Calculated properties

[PET-MAD-S 1.6 (machine-learned potential)] LaSbS in P4/nmm: volume of the unit cell = 160.0 Å³, number of atoms in the cell = 6
[OFR2] chalcopyrite AgAlTe₂: volume of the unit cell (16 atoms) = 478.9 Å³
[rVV10] Mn5Si3-type Ti₅Si₃: volume of the unit cell (16 atoms) = 248.6 Å³, volume per atom = 15.54 Å³
[r2SCAN+D3(BJ)] W₂Nb₂S₇Se in Pm: volume of the unit cell = 228.1 Å³, number of formula units Z = 1